First-principles data

| Formula | Space group | Case | Method | Remark | Formation energy (charge +1, Fermi level at VBM) [eV] | Formation energy (charge 0, Fermi level at VBM) [eV] | Formation energy (charge -1, Fermi level at VBM) [eV] |
|---|---|---|---|---|---|---|---|
| Y4Zr3O12 | No. 2 | Mg substituting for Y, site 2i at 0.3 0.13 0.61, in the growth that favours it most | r2SCAN with HSE06 band edges | further charges may be stable | 1.52 | 2.37 | 3.46 |